rhombohedral Zn-Ga compound Zn₃Ga₅ [R3̄m, #166] by r2SCAN → energy above hull 91 meV/atom, cohesive energy 2.24 eV/atom, states at Fermi level 0.27 per eV per atom, unenhanced Sommerfeld coefficient 5.04 mJ/(mol K²), density 6.78 g/cm³
monoclinic Mg-Rh-Ag compound Mg₆RhAg₃ [P2₁/m, #11] by r2SCAN → energy above hull 26 meV/atom, cohesive energy 2.67 eV/atom, states at Fermi level 0.32 per eV per atom, unenhanced Sommerfeld coefficient 7.5 mJ/(mol K²), density 5.32 g/cm³
monoclinic Mg-In-Ga compound Mg₆InGa [C2/m, #12] by r2SCAN → energy above hull 42 meV/atom, cohesive energy 2.01 eV/atom, states at Fermi level 0.39 per eV per atom, unenhanced Sommerfeld coefficient 7.44 mJ/(mol K²), density 3.22 g/cm³
monoclinic La-Mg-Pd compound La₃Mg₇Pd₄ [C2/m, #12] by r2SCAN → energy above hull 39 meV/atom, cohesive energy 3.40 eV/atom, states at Fermi level 0.60 per eV per atom, unenhanced Sommerfeld coefficient 19.7 mJ/(mol K²), density 5.28 g/cm³
La2Au5Sn3 [C2/c] by r2SCAN → energy above hull 20 meV/atom, cohesive energy 4.12 eV/atom, states at Fermi level 0.45 per eV per atom, unenhanced Sommerfeld coefficient 10.6 mJ/(mol K²), density 11.26 g/cm³, formation energy with spin-orbit coupling -0.662 eV/atom
tetragonal La-Rh-Pd-Sn compound La₂Rh₄PdSn₃ [P4̄m2, #115] by r2SCAN → energy above hull 66 meV/atom, cohesive energy 5.09 eV/atom, states at Fermi level 0.52 per eV per atom, unenhanced Sommerfeld coefficient 12.3 mJ/(mol K²), density 9.10 g/cm³, formation energy with spin-orbit coupling -0.734 eV/atom
tetragonal Ti-Fe-Au compound Ti₂FeAu [P4/mmm, #123] by r2SCAN → energy above hull 33 meV/atom, cohesive energy 4.69 eV/atom, states at Fermi level 0.71 per eV per atom, unenhanced Sommerfeld coefficient 6.64 mJ/(mol K²), density 9.44 g/cm³, formation energy with spin-orbit coupling -0.345 eV/atom
orthorhombic Y-Sc-Au compound YScAu [Pnma, #62] by r2SCAN → energy above hull 0.0 meV/atom, cohesive energy 4.59 eV/atom, states at Fermi level 0.61 per eV per atom, unenhanced Sommerfeld coefficient 4.32 mJ/(mol K²), density 7.70 g/cm³, formation energy with spin-orbit coupling -0.778 eV/atom